Calculated properties

| crystal | symmetry | functional | result |
|---|---|---|---|
| Zr4PdAs | P4/mcc | r2SCAN meta-GGA | cell volume V 240.7 Å³; number of formula units Z 2 |
| Ge2S3 | R-3m | r2SCAN+rVV10+SOC | cell volume (hexagonal axes, Z = 3) 288.1 Å³; volume per atom 19.21 Å³ |
| zinc-blende HfC | F-43m | DFT (PBEsol) | unit cell volume 124.6 Å³; number of formula units Z 4; volume per atom 15.58 Å³ |
| MnAlSiO5 | Pnnm | r2SCAN+U | conventional cell volume (Z = 4) 368.0 Å³ |
| Y8IrIn3 | P63mc | r2SCAN meta-GGA | unit cell volume (24 atoms) 669.8 Å³ |
| CV2 | P-3m1 | DFT (PBEsol) | cell volume (Z = 1) 31.96 Å³; volume per atom 10.65 Å³ |
| Cr3Pt2N2 | P-3m1 | r2SCAN meta-GGA | volume of the unit cell 79.38 Å³; number of atoms in the cell 7 |
| RbMn4O8 | C2/m | r2SCAN meta-GGA | conventional cell volume (Z = 2) 281.6 Å³; volume per atom 10.83 Å³ |
| OsS2 | Pnnm | r2SCAN meta-GGA | cell volume V (Z = 2) 93.51 Å³ |
| CdAm6Si2S14 | P3 | r2SCAN meta-GGA | unit-cell volume 507.2 Å³; number of atoms in the cell 23 |
| MgCu4Sn-type YMgNi4 | - | DFT (PBE) | conventional cell volume (24 atoms) 344.4 Å³; volume per atom 14.35 Å³ |
| Li3(B2H7)(BH4)2 | Cmmm | r2SCAN meta-GGA | volume of the conventional unit cell (Z = 8) 1565 Å³ |
| ZrTi3N4 | Cmmm | r2SCAN meta-GGA | unit cell volume (16 atoms) 162.7 Å³ |
| LiZn2GaAl | F222 | HSE06 hybrid DFT | cell volume (Z = 4) 357.4 Å³; volume per atom 17.87 Å³ |
| La4Ni3PdO10 | P-1 | HSE06 hybrid DFT | unit cell volume (Z = 1) 235.7 Å³; volume per atom 13.10 Å³ |
| Sc6Sn2N | P-3m1 | DFT (PBEsol) | unit cell volume 175.3 Å³; number of atoms in the cell 9 |
| CsNaCdO2 | C2/m | DFT (PBEsol) | unit-cell volume 383.3 Å³; number of atoms in the cell 20 |
| Li2BaTe2 | P-3m1 | r2SCAN meta-GGA | volume of the conventional unit cell (5 atoms) 158.1 Å³; volume per atom 31.61 Å³ |
| LaIr2 | Fd-3m | r2SCAN meta-GGA | unit-cell volume 458.4 Å³; number of atoms in the cell 24; volume per atom 19.10 Å³ |
| SiGe5 | P21 | vdW-DF | volume of the conventional unit cell (Z = 2) 277.9 Å³; volume per atom 23.16 Å³ |
| K2NaVBr6 | Fm-3m | r2SCAN+U+rVV10 | unit cell volume 1209 Å³; number of atoms in the cell 40; volume per atom 30.23 Å³ |
| BaBiI | P4/nmm | r2SCAN+rVV10 | unit-cell volume 231.2 Å³; number of formula units Z 2 |
| NaLiC12 | P6/mmm | r2SCAN meta-GGA | conventional cell volume (14 atoms) 130.8 Å³ |
| Cs2VF2I4 | I4/mmm | DFT (PBEsol) | cell volume (18 atoms) 690.8 Å³ |